{"formula": "Ni2CoTeO6", "sg": "R3", "xc": "r²SCAN+U", "antiferromagnetic-to-paramagnetic transition temperature [K]": 39, "molecular-field ordering temperature [K]": 62, "Weiss temperature [K]": -19, "bandwidth of the spin-wave dispersion [meV]": 20, "largest spin-wave velocity [km/s]": 3.0, "lowest magnon propagation speed [km/s]": 0.93}
{"formula": "Cu5(SeO3)4Cl2", "sg": "P21/c", "xc": "r²SCAN+U", "antiferromagnetic-to-paramagnetic transition temperature [K]": 43, "molecular-field ordering temperature [K]": 84, "Weiss temperature [K]": -44, "bandwidth of the spin-wave dispersion [meV]": 59, "largest spin-wave velocity [km/s]": 11, "lowest magnon propagation speed [km/s]": 3.8}
{"formula": "LiMnI3", "sg": "C2/m", "xc": "r²SCAN+U+rVV10", "antiferromagnetic-to-paramagnetic transition temperature [K]": 11, "molecular-field ordering temperature [K]": 76, "Weiss temperature [K]": -77, "bandwidth of the spin-wave dispersion [meV]": 7.9, "largest spin-wave velocity [km/s]": 5.0}
{"formula": "Ni3Mo2O8(TeO3)", "sg": "C2/m", "xc": "r²SCAN+U", "antiferromagnetic-to-paramagnetic transition temperature [K]": 9.3, "molecular-field ordering temperature [K]": 19, "Weiss temperature [K]": 6.6, "bandwidth of the spin-wave dispersion [meV]": 7.9, "largest spin-wave velocity [km/s]": 1.1, "lowest magnon propagation speed [km/s]": 0.23}
{"formula": "NaPdPtO4", "sg": "Imma", "xc": "DFT-r2SCAN", "antiferromagnetic-to-paramagnetic transition temperature [K]": 38, "molecular-field ordering temperature [K]": 51, "Weiss temperature [K]": -29, "bandwidth of the spin-wave dispersion [meV]": 33, "largest spin-wave velocity [km/s]": 15, "lowest magnon propagation speed [km/s]": 9.8}